When RbK₂GdCr₂O₈ (C2) is calculated with r²SCAN+U, the net magnetic moment is 0.64 μB/atom.

We ran hybrid DFT (HSE06) on the Pt-Pd-Mn compound PtPd₃Mn₄ (I4/mmm) ([100] axis strained by -3.6%, remaining dimensions unchanged) and found that its net magnetic moment is 0.00 μB/atom.

When AgIn₂AsSe₂ (I-4m2) is calculated with r²SCAN+rVV10, the net magnetic moment is 0.00 μB/atom.

When HfZrTiVS₈ (P2/m) (same cell size and shape as HfZrTiSnS₈) is calculated with DFT (LDA), the net magnetic moment is 0.08 μB/atom.

When europium tungsten oxide (Eu₂W₃O₁₂) (C2/c) is calculated with r²SCAN+D3, the net magnetic moment is 0.71 μB/atom.

When FeAuBi3 (P21/m) is calculated with hybrid DFT (HSE06), the net magnetic moment is 0.53 μB/atom.

When the Pd-Pt-In compound Pd₁₂Pt₃In (P4/mmm) is calculated with DFT (r2SCAN), the net magnetic moment is 0.20 μB/atom.

We ran SCAN on sodium copper manganese selenide (NaCuMnSe₂) (P3m1) and found that its net magnetic moment is 1.00 μB/atom.

When GaTaN2 (P63/mmc) is calculated with hybrid DFT (HSE06), the net magnetic moment is 0.00 μB/atom.

We ran DFT (r2SCAN) on LiYbP₄O₁₂ (C2/c) and found that its net magnetic moment is 0.06 μB/atom.

We ran vdW-DF2 on AuNi2IO6 (R3) (on the lattice of AgNi2IO6) (remark: doubtful: the cells may be in different spin or electronic states, so their differences needn't come from the stated change) and found that its net magnetic moment is 0.20 μB/atom.

We ran r²SCAN+U on PbCoHBP2O9 (P-1) and found that its net magnetic moment is 0.00 μB/atom.

When the (100) face of europium carbide (EuC₂) (I4/mmm) (7.6 Å thick layer) is calculated with HISS, the net magnetic moment is 2.33 μB/atom.

We ran r²SCAN+rVV10 on K5CuSb2 (R-3m) and found that its net magnetic moment is 0.00 μB/atom.

When Cd₄MnFe₄Al₆S₂₀ (R-3m) is calculated with DFT (r2SCAN) (remark: the magnetic order is undecided), the net magnetic moment is 0.14 μB/atom.

We ran DFT (r2SCAN) on gold ruthenium oxide (AuRuO₂) (P-1) and found that its net magnetic moment is 0.00 μB/atom.

When copper hafnium oxide (Cu₄HfO₄) (Immm) is calculated with DFT (r2SCAN), the net magnetic moment is 0.00 μB/atom.

When sodium technetium oxide (Na₄TcO₅) (P-1) is calculated with DFT (r2SCAN), the net magnetic moment is 0.00 μB/atom.

We ran optB86b-vdW on ZnGaAsS (R3m) and found that its net magnetic moment is 0.00 μB/atom.

We ran DFT (r2SCAN) on the Ba-La-In compound Ba₃LaIn₄ (P4/mmm) and found that its net magnetic moment is 0.00 μB/atom.

We ran DFT (r2SCAN) on the V-W-Ni-Pt compound VW₂Ni₄Pt₂ (Immm) and found that its net magnetic moment is 0.00 μB/atom.

We ran DFT (PBEsol) on barium uranium chromium oxide (Ba₂UCrO₆) (P4/mmm) (ordered, space group P4/mmm, 33% unlike pairs) and found that its net magnetic moment is 0.40 μB/atom.

When Mg2TeSe (R3m) is calculated with HSE06+D3, the net magnetic moment is 0.00 μB/atom.

When orthorhombic perovskite FeTiO₃ is calculated with r²SCAN+U, the net magnetic moment is 0.00 μB/atom.

When the Ti-Mn-Rh compound Ti₆MnRh₅ (Cmmm) is calculated with DFT (r2SCAN), the net magnetic moment is 0.03 μB/atom.

When Zn3NiTe5 (Cmcm) is calculated with r²SCAN+rVV10 (remark: the magnetic order is undecided), the net magnetic moment is 0.04 μB/atom.

When Na2RuBr6 (R-3) (on the lattice of Ag2RuBr6) is calculated with hybrid DFT (HSE06), the net magnetic moment is 0.22 μB/atom.

When thallium indium plutonium chloride (TlInPuCl₆) (Pc) is calculated with r²SCAN+U, the net magnetic moment is 0.44 μB/atom.

We ran r²SCANh on SrNbO₂N (Ima2) and found that its net magnetic moment is 0.00 μB/atom.

When HfW₂O₂Se₄ (P-3m1) is calculated with r²SCAN+rVV10, the net magnetic moment is 0.00 μB/atom.

We ran r²SCAN+rVV10 on NiAlAsSe (Pmmn) and found that its net magnetic moment is 0.00 μB/atom.

When scandium gallium silicide (Sc₂GaSi) (Amm2) is calculated with DFT (r2SCAN), the net magnetic moment is 0.00 μB/atom.